Q: What does r²SCAN+rVV10 shifted to the HSE06 gap give for Tl3LaTm2Se6 (#12)?
A: The long-wavelength refractive index is 2.73, the optical permittivity ε_opt is 7.44, the refractive index n (λ = 589 nm) is 2.99, the long-wavelength refractive-index anisotropy is 0.083, the birefringence at a wavelength of 589 nm is 0.121 and the direct absorption onset at α = 1 μm⁻¹ is 2.83 eV.

Q: What does r²SCAN shifted to the HSE06 gap give for Sr2CuGaO3S (P4/nmm)?
A: The long-wavelength refractive index is 2.16, the optical permittivity ε_opt is 4.66, the refractive index n (λ = 589 nm) is 2.28, the long-wavelength refractive-index anisotropy is 0.000, the birefringence at a wavelength of 589 nm is 0.040 and the direct absorption onset at α = 1 μm⁻¹ is 2.22 eV.

Task: estimate the r²SCAN+U shifted to the HSE06 gap result for Sr4Fe2WMoO12 (P-1).
Answer: long-wavelength refractive index 2.54, optical permittivity ε_opt 6.46, refractive index n (λ = 589 nm) 1.50, long-wavelength refractive-index anisotropy 0.137, birefringence at a wavelength of 589 nm 1.273 and direct absorption onset at α = 1 μm⁻¹ 0.86 eV

Task: estimate the r²SCAN shifted to the HSE06 gap result for pyrochlore Pr2Sn2O7 (remark: 4f levels left out).
Answer: long-wavelength refractive index 1.98, optical permittivity ε_opt 3.91, refractive index n (λ = 589 nm) 2.01, Abbe number 38, direct absorption onset at α = 1 μm⁻¹ 4.90 eV and calculated absorption edge offset above E_g 0.51 eV